Simulation summary

crystal  symmetry  system  method  electronic dielectric constant with a scissor shift to the HSE06 band gap  static dielectric constant ε$_0$ with a scissor correction to the HSE06 gap
Ga$_2$SiTe  I$\bar{4}$2d, #122  carriers: holes  PBEsol, with the gap widened to HSE06's  12.1  14.1
CaGa$_2$O$_4$  P2$_1$/m, #11  carriers: electrons  PBEsol, with the gap widened to HSE06's  3.4  12.4